Simulation summary

[r2SCAN+rVV10] Bi2Hf5S13 (No. 10): volume of the unit cell = 478.8 Å³, number of atoms in the cell = 20
[r2SCAN meta-GGA] Al6Be8Ge2Mg3N16 (No. 164): volume of the unit cell (Z = 1) = 319.6 Å³
[DFT (PBEsol)] hcp La (No. 194): volume of the unit cell (2 atoms) = 69.06 Å³
[revTPSS] Mg2SnTe4 (I-42m): volume of the unit cell (Z = 2) = 507.5 Å³
[r2SCAN+rVV10] AlF6In2Na (No. 225): volume of the unit cell = 560.0 Å³, number of atoms in the cell = 40
[HSE06 hybrid DFT] GaO3V (No. 194): volume of the unit cell = 103.3 Å³, number of formula units Z = 2
[r2SCAN+rVV10] BaCu2HfSe4 (I222): volume of the unit cell = 422.1 Å³, number of formula units Z = 2
[r2SCAN meta-GGA] AuO2PSr3 (No. 147): volume of the unit cell = 871.1 Å³, number of atoms in the cell = 42
[r2SCAN meta-GGA] CaLaRhPt (Amm2): volume of the unit cell = 186.2 Å³, number of formula units Z = 2
[PBE+D2] ordered Sn0.5Ge0.5Se (No. 166): volume of the unit cell (hexagonal axes) = 285.7 Å³, number of atoms in the cell = 12, volume per atom = 23.81 Å³
[r2SCAN meta-GGA] Cu2Ti5S10 (P-1): volume of the unit cell (17 atoms) = 295.3 Å³
[PBE+U] Cu2Li5Ni5O12 (No. 5): volume of the unit cell = 433.4 Å³, number of formula units Z = 2
[rev-vdW-DF2] Zr4PdAg (Cmmm): volume of the unit cell = 247.7 Å³, number of formula units Z = 2, volume per atom = 20.64 Å³
[DFT (PBEsol)] Cd2LaZn3 (No. 191): volume of the unit cell = 119.4 Å³, number of formula units Z = 1
[r2SCAN meta-GGA] CoIn5La (No. 123): volume of the unit cell (Z = 1) = 164.0 Å³, volume per atom = 23.43 Å³
[r2SCAN meta-GGA] Pt8SrY3 (No. 156): volume of the unit cell = 228.5 Å³, number of formula units Z = 1, volume per atom = 19.04 Å³
[r2SCAN+rVV10] MnO4Sn (No. 30): volume of the unit cell = 124.8 Å³, number of atoms in the cell = 12, volume per atom = 10.40 Å³
[HSE06 hybrid DFT] AgK3Te (No. 176): volume of the unit cell (10 atoms) = 408.7 Å³
[r2SCAN meta-GGA] NaCl-type SnTe: volume of the unit cell = 258.4 Å³, number of atoms in the cell = 8
[DFT-LDA] Cd2Cu2Pd (No. 166): volume of the unit cell (hexagonal axes, Z = 3) = 222.4 Å³
[BEEF-vdW] Hf2ZrTe5Se (Cm): volume of the unit cell (18 atoms) = 572.1 Å³
[r2SCAN meta-GGA] Ge4NbTa2VZr4 (No. 12): volume of the unit cell = 436.4 Å³, number of formula units Z = 2
[HSE06 hybrid DFT] grossite Al4CaO7: volume of the unit cell = 597.1 Å³, number of formula units Z = 4, volume per atom = 12.44 Å³
[PET-OMAD-S (machine-learned potential)] half-Heusler ScPtSb (F-43m): volume of the unit cell (Z = 4) = 251.4 Å³